Computed values

When Sc3Ta5B18 [R32] is calculated with r²SCAN, the magnetic moment per atom is 0.00 μ_B/atom. When KSr5Ti4V2N12 [P4mm] is calculated with GGA-PBEsol, the magnetic moment per atom is 0.00 μ_B/atom. When La2Th2UO10 [R-3m] is calculated with r²SCAN, the magnetic moment per atom is 0.00 μ_B/atom. We ran r2SCAN+D3(BJ)-ATM on the VInF3(110) surface [C2/m] (11.1 Å thin film) and found that its magnetic moment per atom is 0.51 μ_B/atom. When FeRuIr3 [C2/m] is calculated with r²SCAN, the magnetic moment per atom is 0.00 μ_B/atom. When Fe3MnNi12 [P4/mmm] is calculated with r2SCAN+rVV10, the magnetic moment per atom is 1.35 μ_B/atom. We ran r2SCAN+U on CsNiO2F [Ama2] and found that its magnetic moment per atom is 0.00 μ_B/atom. When Sc5CoPd2 [Pbam] is calculated with r²SCAN, the magnetic moment per atom is 0.00 μ_B/atom. When Zr4Co7Ga6 [Im-3m] is calculated with r²SCAN, the magnetic moment per atom is 0.00 μ_B/atom. When Li8PdO6 [R-3] is calculated with r²SCAN, the magnetic moment per atom is 0.00 μ_B/atom. When Sr4GeI4 [C2/m] is calculated with r2SCAN+rVV10, the magnetic moment per atom is 0.00 μ_B/atom. We ran r2SCAN+U+rVV10 on Rb2KCrI6 [R-3] and found that its magnetic moment per atom is 0.30 μ_B/atom. When Zr2Mn4Fe3C3 [C2/c] is calculated with r²SCAN, the magnetic moment per atom is 0.00 μ_B/atom. We ran r2SCAN+rVV10 on V3WSe8 [Cm] and found that its magnetic moment per atom is 0.00 μ_B/atom. We ran r²SCAN on mu-Ta6Co7 and found that its magnetic moment per atom is 0.00 μ_B/atom. We ran r²SCAN on Ca8Zn2Ga [Cm] and found that its magnetic moment per atom is 0.04 μ_B/atom.